DFT results

According to r²SCAN, Zr3CuTe6 in P21/m, No. 11 has a cell volume (20 atoms) of 607.6 Å³ and a volume per atom of 30.38 Å³. At the GGA-PBE level, AgAsSe2 in R-3m, No. 166 shows a volume of the unit cell (hexagonal axes, Z = 3) of 261.8 Å³. According to PET-OMat-S (machine-learned potential), AlCuPt in F-43m, No. 216 has a unit cell volume (12 atoms) of 201.2 Å³. At the GGA-PBEsol level, CuNiRu in P4mm, No. 99 shows a unit cell volume of 70.83 Å³ and a number of formula units Z of 2. According to PET-OMat-S (machine-learned potential), Ta2Co in I4/mcm has a cell volume of 186.5 Å³ and a number of atoms in the cell of 12. According to HSE, AlGa4LuP6 in P3m1, No. 156 has a cell volume (12 atoms) of 261.2 Å³. According to GGA-PBE, ordered Si0.5Ge0.5 in R-3m, No. 166 has a unit-cell volume (hexagonal axes) of 265.2 Å³, a number of atoms in the cell of 12 and a volume per atom of 22.10 Å³. According to GGA-PBEsol, GaCuBe2Te4 in I-42m, No. 121 has a cell volume of 390.2 Å³ and a number of atoms in the cell of 16. According to HSE, Sn3Mn4Mg4Ge in I4mm, No. 107 has a unit-cell volume (24 atoms) of 512.3 Å³. At the r²SCAN level, Ba3Ir(CN)3 in P63/m shows a conventional cell volume (20 atoms) of 430.8 Å³. At the GGA-PBEsol level, HgMn3Se3Te in P3m1 (remark: not the ground state) shows a unit cell volume (8 atoms) of 214.5 Å³. According to SevenNet-l3i5 (machine-learned potential), FeMn3Hf2 in R-3m, No. 166 has a unit-cell volume (hexagonal axes) of 258.0 Å³ and a number of formula units Z of 3. According to DFT-LDA, CdZnS2 in P3m1 has a unit cell volume of 85.76 Å³ and a number of formula units Z of 1. According to GGA-PBEsol, ordered Mg0.5Zn0.5O in P4/mmm, No. 123 has a volume of the conventional unit cell of 38.24 Å³, a number of atoms in the cell of 4 and a volume per atom of 9.561 Å³. According to Stillinger-Weber (force field), HgZn3S3Se in Amm2, No. 38 has a volume of the conventional unit cell of 350.2 Å³ and a number of formula units Z of 2. At the r²SCAN level, GaMnB in Cmmm, No. 65 shows a volume of the unit cell (Z = 4) of 139.3 Å³.